{"formula": "amorphous Si0.92B0.08 (2.429 g/cm3)", "xc": "r²SCAN+rVV10", "remark": "a learned potential made the glass", "elastic modulus (E) [GPa]": 126.728, "average atomic coordination": 4.070, "avg. bond length [Å]": 2.298, "formation energy per atom [eV atom⁻¹]": 0.291, "hydrostatic stress (compression positive) [GPa]": 1.471}
{"formula": "Zn3(PO4)2 (zinc phosphate)", "sg": "P-1", "xc": "DFT-r2SCAN", "elastic modulus (E) [GPa]": 109}
{"formula": "amorphous Si–C (60 at.% Si and 40 at.% C, 2.569 g/cm3)", "xc": "r²SCAN+rVV10", "remark": "a learned potential made the glass", "elastic modulus (E) [GPa]": 202.646, "avg. bond length [Å]": 2.022, "formation energy per atom [eV atom⁻¹]": 0.231, "hydrostatic stress (compression positive) [GPa]": -8.103}
{"formula": "amorphous C0.54H0.3Si0.16 (2.154 g/cm3)", "xc": "r²SCAN+rVV10", "remark": "a learned potential made the glass", "elastic modulus (E) [GPa]": 146, "average atomic coordination": 3.55, "avg. bond length [Å]": 1.705, "formation energy per atom [eV atom⁻¹]": 0.224, "hydrostatic stress (compression positive) [GPa]": 3.8}